DFT results

## rhombohedral elemental antimony
PET-OMat-S (machine-learned potential) results
volume of the unit cell (hexagonal axes, 6 atoms): 192.1 Å³

## SrIr2Ge2 [I4/mmm]
r²SCAN results
volume of the unit cell (Z = 2): 190.4 Å³

## TlPbSe2 [Pmmn]
r2SCAN+rVV10 results
volume of the unit cell: 223.5 Å³
number of formula units Z: 2

## C16H8N2 [P-1]
PET-OMat-S+D3(BJ) (machine-learned potential) results
volume of the unit cell (Z = 1): 260.8 Å³

## MgGaAlS3Se [Cm]
HSE results
volume of the unit cell (28 atoms): 644.6 Å³

## Al2B3P5 [Cm]
GGA-PBEsol results
volume of the unit cell: 295.0 Å³
number of formula units Z: 2

## GeSi6C6Sn [R3m]
r²SCAN results
volume of the unit cell (hexagonal axes, 42 atoms): 515.4 Å³

## zinc(II) chloride [R-3m]
PET-OMat-S+D3(BJ) (machine-learned potential) results
volume of the unit cell (hexagonal axes, Z = 3): 191.5 Å³
volume per atom: 21.27 Å³

## IrNiCuAg4 [Cm]
GGA-PBEsol results
volume of the unit cell: 203.9 Å³
number of atoms in the cell: 14

## Li4Ta2O5 [Pmma]
r2SCAN+rVV10 results
volume of the unit cell (22 atoms): 224.6 Å³

## diindium trioxide [P3121]
r²SCAN results
volume of the unit cell (15 atoms): 184.2 Å³

## In3Se4 [Fd-3m]
r²SCAN results
volume of the unit cell (Z = 8): 1552 Å³
volume per atom: 27.71 Å³

## Hf3ZrMn8 [P3m1]
GGA-PBEsol results
volume of the unit cell (12 atoms): 162.6 Å³

## CoCuAl2 [P4/mmm]
SevenNet-0 (machine-learned potential) results
volume of the unit cell: 50.38 Å³
number of atoms in the cell: 4

## W2Rh2CuAl3 [P4mm]
r²SCAN results
volume of the unit cell (8 atoms): 114.7 Å³

## Y3Ta7O22 [P-31c]
HSE results
volume of the unit cell (64 atoms): 832.0 Å³
volume per atom: 13.00 Å³